Crystal, Space group, Theory, Result, lab value
tetragonal Rb2FeCl6, No. 139, DFT (PBE), maximum local moment m_max 3.22 μB; magnetisation μ0M 0.18 T, -
Sr2Fe2O5, C2/c, r²SCAN+rVV10, maximum local moment m_max 3.54 μB; magnetisation μ0M 0.00 T; energy by which FM order is favored over the best competing order -380 meV per magnetic atom, "Sr2Fe2O5 (Pnma): ordered moment = 4.5 μB (for Fe, 77 K)"